## zirconium copper germanide ZrCuGe2 (space group P4/nmm)
PBEsol results
mean density of states in a window of roughly ±0.2 eV centred on E_F: 0.422 states/eV per atom

## manganese molybdenum phosphide MnMoP2 (space group P6_3/mmc)
PBEsol results
mean density of states in a window of roughly ±0.2 eV centred on E_F: 0.492 states/eV per atom
spin polarization near the Fermi level: -16.27 %
polycrystalline shear modulus in the Voigt-Reuss-Hill approximation: 131.7 GPa
Young's modulus (Voigt–Reuss–Hill average): 325.6 GPa
elastic modulus C11: 316.1 GPa
elastic modulus C12: 114.6 GPa

## Zr2Nb2B3 (space group C2/m)
r2SCAN+rVV10 results
mean density of states in a window of roughly ±0.2 eV centred on E_F: 0.457 states/eV per atom

## Nb-Ni-Pt compound NbNiPt (space group C2/c), (001)-plane biaxial strain: +1.5%
HSEsol results
mean density of states in a window of roughly ±0.2 eV centred on E_F: 0.502 states/eV per atom
E(ε) − E(0): 9.576 meV per atom
mean in-plane stress σ_∥ (positive = tensile): 7.046 GPa

## CuIn3Sb2S2 (space group P-4m2)
PBEsol+D3(BJ) results
mean density of states in a window of roughly ±0.2 eV centred on E_F: 0.159 states/eV per atom

## RuGe2Al6 (space group P-62m)
r2SCAN+SOC results
mean density of states in a window of roughly ±0.2 eV centred on E_F: 0.270 states/eV per atom

## scandium telluride ScTe (space group P4/nmm), (110) slab, 14.1-Å-thick slab
r2SCAN+SOC results
mean density of states in a window of roughly ±0.2 eV centred on E_F: 0.577 states/eV per atom

## V2MoGe2 (space group P4/mbm)
rVV10 results
mean density of states in a window of roughly ±0.2 eV centred on E_F: 0.928 states/eV per atom

## KZn2Cd2As3 (space group R-3m)
PBEsol results
mean density of states in a window of roughly ±0.2 eV centred on E_F: 0.134 states/eV per atom
polycrystalline shear modulus in the Voigt-Reuss-Hill approximation: 16.21 GPa
Young's modulus (Voigt–Reuss–Hill average): 42.89 GPa
elastic modulus C11: 72.27 GPa
elastic modulus C12: 45.00 GPa
elastic modulus C13: 20.61 GPa

## W-Co-Cu compound WCoCu (space group Imm2)
HSE06 results
mean density of states in a window of roughly ±0.2 eV centred on E_F: 0.413 states/eV per atom
Fermi velocity averaged over the Fermi surface: 5.585 10⁵ m/s

## Ti-Al compound TiAl3 (space group Pmmm), lattice fixed to that of NiAl3
rev-vdW-DF2 results
mean density of states in a window of roughly ±0.2 eV centred on E_F: 0.525 states/eV per atom
Fermi velocity averaged over the Fermi surface: 3.352 10⁵ m/s

## strontium magnesium silver silicide SrMgAg2Si2 (space group P-3m1)
BLYP+SOC results
mean density of states in a window of roughly ±0.2 eV centred on E_F: 0.424 states/eV per atom

## strontium iridium indium oxide Sr2IrInO6 (space group C2/m), (001)-plane biaxial strain: -0.75%
PBEsol results
mean density of states in a window of roughly ±0.2 eV centred on E_F: 0.488 states/eV per atom
spin polarization near the Fermi level: -72.02 %
maximum local spin moment: 1.071 μ_B
E(ε) − E(0): 1.008 meV per atom
mean in-plane stress σ_∥ (positive = tensile): -1.486 GPa

## Rh7Pt2 (space group P-31m)
mBEEF results
mean density of states in a window of roughly ±0.2 eV centred on E_F: 1.391 states/eV per atom

## Hf4B2GeZn (space group P-6m2), on the lattice of Hf4C2GeZn
WC results
mean density of states in a window of roughly ±0.2 eV centred on E_F: 0.572 states/eV per atom

## Co2PtAl3 (space group P4/mmm)
HSE06 results
mean density of states in a window of roughly ±0.2 eV centred on E_F: 0.176 states/eV per atom
polycrystalline shear modulus in the Voigt-Reuss-Hill approximation: 119.3 GPa
Young's modulus (Voigt–Reuss–Hill average): 299.3 GPa
elastic modulus C11: 401.9 GPa
elastic modulus C12: 76.01 GPa
elastic modulus C13: 142.2 GPa

## VPdS2 (space group P-6m2)
PBEsol results
mean density of states in a window of roughly ±0.2 eV centred on E_F: 0.539 states/eV per atom
Fermi velocity averaged over the Fermi surface: 3.184 10⁵ m/s
polycrystalline shear modulus in the Voigt-Reuss-Hill approximation: 60.88 GPa
Young's modulus (Voigt–Reuss–Hill average): 158.1 GPa
elastic modulus C11: 185.9 GPa
elastic modulus C12: 59.06 GPa

## Sc-W compound ScW (space group P4/nmm), lattice fixed to that of TiW
r2SCAN results
mean density of states in a window of roughly ±0.2 eV centred on E_F: 0.725 states/eV per atom
Fermi velocity averaged over the Fermi surface: 4.019 10⁵ m/s
direction-averaged Drude plasma frequency: 4.967 eV
in-plane Drude plasma frequency: 5.443 eV
intraband plasma energy for polarisation parallel to the c axis: 3.841 eV
⟨ρλ⟩ (orientational average): 10.57 10⁻¹⁶ Ω m²

## Mg-Pt compound MgPt (space group P4/mmm)
LDA results
mean density of states in a window of roughly ±0.2 eV centred on E_F: 0.224 states/eV per atom

## In4BAs3Sb2 (space group R3m)
LAK results
mean density of states in a window of roughly ±0.2 eV centred on E_F: 0.070 states/eV per atom

## CuAl2-type Cr2B, (001)-plane biaxial strain: +2%
HSE06 results
mean density of states in a window of roughly ±0.2 eV centred on E_F: 0.376 states/eV per atom
E(ε) − E(0): 13.15 meV per atom
mean in-plane stress σ_∥ (positive = tensile): 11.14 GPa

## tantalum selenide Ta2Se (space group P4/nmm), free-standing 2D crystal, 3-layer-thick film
rMS-RPBEl results
mean density of states in a window of roughly ±0.2 eV centred on E_F: 0.649 states/eV per atom

## La5As4Sb (space group I4/mmm), (001)-plane biaxial strain: +1.5%
SG4 results
mean density of states in a window of roughly ±0.2 eV centred on E_F: 0.102 states/eV per atom
E(ε) − E(0): 6.864 meV per atom
mean in-plane stress σ_∥ (positive = tensile): 2.457 GPa

## Mg-Ti-Cu compound Mg2TiCu (space group I4/mmm)
HSE06 results
mean density of states in a window of roughly ±0.2 eV centred on E_F: 0.406 states/eV per atom